{"compound": "InSiO3", "space_group": "P-31m, trigonal", "method": "DFT-HSE06", "cell volume V [Å³]": 135.1, "number of formula units Z": 2}
{"compound": "Rb2AgBiCl6", "space_group": "I4/m, tetragonal", "method": "r²SCAN+D3(BJ)-ATM", "unit cell volume (Z = 2) [Å³]": 593.4}